Calculated properties

According to r²SCAN, Zr4TiNb5Al2 in Pm has a calculated band-gap energy of 0.00 eV.

According to PBE0@PBE, potassium fluoride in Fm-3m, No. 225 has a calculated band-gap energy of 9.20 eV. In experiments on it, the band gap is 10.8 eV.

According to HSE, zinc-blende AlAs in F-43m has a calculated band-gap energy of 2.08 eV. When it is measured, the band gap is 2.17 eV (300 K, indirect).

At the GW (G₀W₀@PBE) level, rock-salt lithium bromide in Fm-3m, No. 225 shows a calculated band-gap energy of 7.32 eV. When LiBr (Fm-3m) is measured, the band gap is 7.6 eV (rock salt, mostly low-temperature values).

At the revTPSS level, W3Ag in Pm-3m, No. 221 shows a calculated band-gap energy of 0.00 eV.

According to HSE, BaCN2 in R-3c has a calculated band-gap energy of 3.28 eV.

According to GGA-PBE, Y3Al4N7 in C2/m has a calculated band-gap energy of 1.17 eV.

According to HSE, Na2(NO2)(NO3) in C2, No. 5 has a calculated band-gap energy of 4.69 eV.

According to HSE, CaCo2O4 in Pm has a calculated band-gap energy of 4.01 eV.

At the GFN1-xTB (tight binding) level, wurtzite carborundum (+0.8% biaxial strain in the (11-20) plane) shows a calculated band-gap energy of 2.64 eV. In the lab, unstrained SiC (2H, P63mc) shows a band gap of 3.3 eV.

According to r²SCAN, BaZnAsF in P4/nmm, No. 129 has a calculated band-gap energy of 0.58 eV.

According to GGA-PBEsol, ScGaN2 in R-3m has a calculated band-gap energy of 0.77 eV.